Simulation summary

With r2SCAN+rVV10, we obtain for CsLi2Br2Cl in Cmcm a DOS effective mass m_d* of the conduction band of 0.39 m₀, an effective density of states at the conduction band edge at 300 K of 6.2e+18 cm^-3, a CB1–CB2 separation of 0.50 eV, a hole effective mass m_h* of 3.6 m₀, a valence band DOS mass of 9.2 m₀ and an effective density of states at the valence band edge at 300 K of 7e+20 cm^-3.
With r2SCAN, we obtain for CaPr2B10O19 in C2 a DOS effective mass m_d* of the conduction band of 14 m₀, an effective density of states at the conduction band edge at 300 K of 1.3e+21 cm^-3, a CB1–CB2 separation of 0.01 eV, a hole effective mass m_h* of 15 m₀, a valence band DOS mass of 12 m₀ and an effective density of states at the valence band edge at 300 K of 1e+21 cm^-3.
Calculations on Y3RuO7 in Amm2 with r2SCAN yield a DOS effective mass m_d* of the conduction band of 1.1 m₀, an effective density of states at the conduction band edge at 300 K of 2.9e+19 cm^-3, a ΔE to next CB (same spin) of 0.50 eV, a hole effective mass m_h* of 4.9 m₀, a valence band DOS mass of 9.8 m₀ and an effective density of states at the valence band edge at 300 K of 7.7e+20 cm^-3.
With r2SCAN, we obtain for Sr3B2N4 in Pm-3m a DOS effective mass m_d* of the conduction band of 0.40 m₀, an effective density of states at the conduction band edge at 300 K of 6.3e+18 cm^-3, a CB1–CB2 separation of 1.00 eV, a hole effective mass m_h* of 1.0 m₀, a valence band DOS mass of 2.0 m₀ and an effective density of states at the valence band edge at 300 K of 6.9e+19 cm^-3.
With r2SCAN+rVV10, we obtain for HfSnCl6 in P-31c a DOS effective mass m_d* of the conduction band of 18 m₀, an effective density of states at the conduction band edge at 300 K of 2e+21 cm^-3, a CB1–CB2 separation of 0.00 eV, a hole effective mass m_h* of 3.7 m₀, a valence band DOS mass of 7.5 m₀ and an effective density of states at the valence band edge at 300 K of 5.1e+20 cm^-3.
Calculations on Ho3(SeO3)4F in P63mc with r2SCAN yield a DOS effective mass m_d* of the conduction band of 11 m₀, an effective density of states at the conduction band edge at 300 K of 8.7e+20 cm^-3, a CB1–CB2 separation of 0.03 eV, a hole effective mass m_h* of 2.5 m₀, a valence band DOS mass of 2.4 m₀ and an effective density of states at the valence band edge at 300 K of 9.2e+19 cm^-3.
With r2SCAN, we obtain for AgH2As3O9 in P-1 a DOS effective mass m_d* of the conduction band of 0.43 m₀, an effective density of states at the conduction band edge at 300 K of 7.2e+18 cm^-3, a CB1–CB2 separation of 1.86 eV, a hole effective mass m_h* of 14 m₀, a valence band DOS mass of 14 m₀ and an effective density of states at the valence band edge at 300 K of 1.3e+21 cm^-3.
With r2SCAN+rVV10, we obtain for CuC10N3H9Cl2 in C2 a DOS effective mass m_d* of the conduction band of 6.0 m₀, an effective density of states at the conduction band edge at 300 K of 3.6e+20 cm^-3, a ΔE to next CB (same spin) of 1.97 eV, an E_CBM(opposite spin) − E_CBM of 2.01 eV, a hole effective mass m_h* of 6.1 m₀ and a valence band DOS mass of 9.6 m₀.
With r2SCAN+rVV10, we obtain for Ga7Se10 in R32 a DOS effective mass m_d* of the conduction band of 0.66 m₀, an effective density of states at the conduction band edge at 300 K of 1.3e+19 cm^-3, a CB1–CB2 separation of 0.11 eV, a hole effective mass m_h* of 5.8 m₀, a valence band DOS mass of 9.0 m₀ and an effective density of states at the valence band edge at 300 K of 6.7e+20 cm^-3.
With r2SCAN+rVV10, we obtain for C4H4N4O2Zn in P21/c a DOS effective mass m_d* of the conduction band of 9.1 m₀, an effective density of states at the conduction band edge at 300 K of 6.9e+20 cm^-3, a CB1–CB2 separation of 0.00 eV, a hole effective mass m_h* of 3.3 m₀, a valence band DOS mass of 3.7 m₀ and an effective density of states at the valence band edge at 300 K of 1.8e+20 cm^-3.
With r2SCAN, we obtain for BaPm2PtO5 in P4/mbm a DOS effective mass m_d* of the conduction band of 1.2 m₀, an effective density of states at the conduction band edge at 300 K of 3.4e+19 cm^-3, a CB1–CB2 separation of 0.00 eV, a hole effective mass m_h* of 2.4 m₀, a valence band DOS mass of 3.2 m₀ and an effective density of states at the valence band edge at 300 K of 1.4e+20 cm^-3.
Calculations on Sr2LaSbO6 in P21/c with r2SCAN yield a DOS effective mass m_d* of the conduction band of 0.72 m₀, an effective density of states at the conduction band edge at 300 K of 1.5e+19 cm^-3, a CB1–CB2 separation of 0.10 eV, a hole effective mass m_h* of 4.5 m₀, a valence band DOS mass of 6.0 m₀ and an effective density of states at the valence band edge at 300 K of 3.7e+20 cm^-3.